First-principles data

PtS(101) (P42/mmc) on top of CsAu(110) (Pm-3m) was studied in r²SCAN+rVV10, where its interfacial work of separation equals 0.968 J m-2, its d_min (film–substrate) equals 2.70 Å and its interface dipole equals 2.38 eV.

Cu2HgO4 (space group I41/amd) was studied in r²SCAN shifted to the HSE06 gap, where its calculated excess of the optical onset over the energy gap equals 0.46 eV, its optical absorption edge at 10 μm⁻¹ (direct transitions only) equals 2.63 eV, its 589 nm absorption coefficient due to k-conserving transitions equals 0.00 per μm and its η_max of an ideal 0.5 μm thick solar cell (direct transitions only) equals 8.9 %.

Within DFT (r2SCAN), rhombohedral Zr2FeZn3 intermetallic (space group R-3m) is found to have an intraband plasma frequency of 3.55 eV, an RMS Fermi velocity of 3.42 ×10⁵ m/s, a λ × ρ0 of 15.5 ×10⁻¹⁶ Ω m², a lowest plasma frequency ωp of 3.30 eV, a Drude plasma energy (maximum over directions) of 3.67 eV and a ρ0λ along the best axis of 14.5 ×10⁻¹⁶ Ω m².

the 2D heterostructure MoTeS/GaS was studied in r²SCAN+rVV10, where its interlayer binding energy equals 15.11 meV/Å², its interlayer distance d equals 3.421 Å and its interface dipole equals 0.096 eV.

tetragonal lanthanum nickel palladium carbide La2NiPdC (space group P4/mmm) was studied in DFT (r2SCAN), where its shear elastic modulus equals 37.1 GPa, its elastic modulus equals 98.8 GPa, its Poisson's coefficient ν equals 0.33, its theoretical density equals 7.36 g cm⁻³, its bulk modulus of elasticity equals 96.4 GPa and its universal elastic anisotropy index equals 2.2.

hexagonal CaMg2(SO4)3 (space group P63/m) was studied in GW (G0W0 from r²SCAN), where its calculated band gap equals 9.76 eV.

rhombohedral Si5CGe4 (space group R3m) (-3% uniaxial strain along [0001], other dimensions held) was studied in DFT (r2SCAN) (remark: without LO-TO splitting), where its highest-frequency Γ mode without LO–TO splitting equals 777 1/cm.

I-42d MgGeAs2(100) on Cmcm Sr3Sn2O7(100) was studied in r²SCAN+rVV10 with HSE06 band edges, where its band offset VBM(MgGeAs2) − VBM(Sr3Sn2O7) equals 3.02 eV and its band offset CBM(MgGeAs2) − CBM(Sr3Sn2O7) equals 0.398 eV.

An aluminum-on-cadmium antisite defect in rhombohedral CdAlAsSe (space group R3m) (in the growth that favours it most) was studied in r²SCAN+rVV10 with HSE06 band edges, where its defect formation energy of the +1 charge state for EF at the valence band edge equals -1.10 eV and its defect formation energy of the 0 charge state for EF at the valence band edge equals 0.89 eV.

Within DFT (r2SCAN), tetragonal SrMgAsF (space group P4/nmm) is found to have a 298 K rms displacement ⟨u_c²⟩^(1/2) of fluorine atoms of 0.109 Å and an rms thermal displacement of F atoms normal to the c axis at 298 K of 0.105 Å.

Within DFT (r2SCAN), rhombohedral rhodium telluride Rh2Te3 (space group R-3c) is found to have a real part of the relative permittivity at 633 nm of 12 and a dielectric loss factor ε″ at 633 nm wavelength of 19.

rhombohedral cesium lithium chromium fluoride Cs2LiCr3F12 (space group R-3m) was studied in r²SCAN+U, where its band gap pressure coefficient equals 33.9 meV/GPa, its calculated band gap volume deformation potential equals -1.67 eV, its calculated dE_g^dir/d ln V equals -1.67 eV, its logarithmic volume derivative of the magnetic moment equals 0.02 and its bulk modulus of elasticity equals 49.3 GPa.